Simulation summary

## SrCo2Ga5 (Immm, orthorhombic)
r²SCAN results
volume of the unit cell (16 atoms): 277.8 Å³
volume per atom: 17.36 Å³

## ZrMoCN (P31m, trigonal)
PET-OMAD-S (machine-learned potential) results
cell volume (Z = 3): 142.3 Å³
volume per atom: 11.85 Å³